Compound, Symmetry, System, Method, Remark, Result
ScCoGe, #189, -, r2SCAN, "metallic, and in good metals electrons carry most of the heat", bulk over shear modulus 1.56; longitudinal sound speed 5.88 km/s; transverse sound speed 3.46 km/s; mean sound speed 3.83 km/s; Debye temperature 456 K; minimum lattice thermal conductivity 1.1 W/(m K)
CaAu₃Ni₂, #191, on the lattice of BaAu3Ni2, LDA, -, magnetic moment 0.00 μB/atom
(001) Ca₂CrHfO₆ surface, #14, "outermost layer O, subsurface 2 Ca, from the bulk band edges", r2SCAN+U, -, surface electron affinity 3.14 eV
CoCuO₄, #109, on the lattice of IrCuO4, rev-vdW-DF2, -, density of states within about 0.4 eV of the Fermi level 0.766 states/eV per atom; spin polarisation near the Fermi level -34.48 %; largest spin moment on one atom 0.921 μB
ordered Mg₀.₇Zn₀.₃, #12, -, r2SCAN, -, elastic constant (C11) 65.8 GPa; elastic constant (C12) 41.6 GPa; elastic constant (C13) 34.7 GPa; elastic constant (C22) 88.6 GPa; elastic constant (C23) 24.8 GPa; elastic constant (C33) 68.5 GPa
downeyite (SeO₂), -, -, HSE06+D3, -, magnetic moment 0.00 μB/atom
Pm-3m RbAu(110) on P3121 BeF2(10-11), -, -, r2SCAN+rVV10, -, work of separation 0.63 J/m²; shortest distance across 2.30 Å; interface dipole -1.52 eV
CsRbLi₄Br₆, #12, -, PBEsol+D3(BJ), -, formation energy -1.96 eV/atom
Sn₂CdGeSeSTe₂, #6, 2 + 2 superlattice, rev-vdW-DF2, -, density of states within about 0.4 eV of the Fermi level 0.167 states/eV per atom
Ba₃SrCa₂Te₆, #12, at 300 K, r2SCAN+rVV10, -, lattice thermal conductivity 4.3 W/(m K); isotopically pure lattice thermal conductivity 4.4 W/(m K); lattice thermal conductivity in 100 nm grains 2.8 W/(m K); lattice thermal diffusivity 4.1 mm²/s; isochoric heat capacity 1.06 MJ/(m³ K); heat capacity weighted anharmonic linewidth percent of frequency 1.3
MgIn₂SnAs₄, #121, "antisite Mg on the In sublattice (MgIn), in the growth that favours it most", r2SCAN+rVV10 with HSE06 band edges, -, formation energy with Fermi level at valence band top (charge 0) 0.96 eV; formation energy with Fermi level at valence band top (charge -1) 0.99 eV
Ti₄Sn₁₄IrTaO₄₀, #2, -, r2SCANh, -, formation energy -2.16 eV/atom